formula  symmetry  theory  remark  result
tetragonal CdMgSeS  I4₁md  mBJ  doubtful  mean electron effective mass 0.32 electron masses
monoclinic Hf₃TeBr₇  Cm  r2SCAN+rVV10  -  energy above hull 18 meV/atom; cohesive energy 4.38 eV/atom; formation energy with spin-orbit coupling -1.382 eV/atom